Computed values

SrCaGe2N2 in P4mm (1 + 1 superlattice) was studied in optB88-vdW, where its bulk modulus B equals 68 GPa. Within r²SCAN, CuSbS in Pmn21 is found to have a bulk modulus B of 78 GPa. Within r²SCAN, LaGaF6 in Fm-3m is found to have a bulk modulus B of 85 GPa. Within GGA-PBEsol, RhPt3Zn4 in P4/mmm is found to have a bulk modulus B of 205 GPa. Y4O in Pm-3m was studied in GGA-PBEsol, where its bulk modulus B equals 66 GPa. Within r²SCAN, Ca3LaB24 in Cmmm is found to have a bulk modulus B of 162 GPa. La2InTe in Imma was studied in MACE-MPA-0 (machine-learned potential), where its bulk modulus B equals 40 GPa. Within r²SCAN, RbOH in Cmc2_1 is found to have a bulk modulus B of 26 GPa. Within r²SCAN, Zr3As2 in Pnma is found to have a bulk modulus B of 133 GPa. Within r²SCAN, Ir2ZnAl in Fm-3m is found to have a bulk modulus B of 245 GPa. SrAu2S2 in I4_1/amd was studied in r2SCAN+rVV10, where its bulk modulus B equals 46 GPa. Within r²SCAN, Sc4SnSbN in Cmcm is found to have a bulk modulus B of 92 GPa.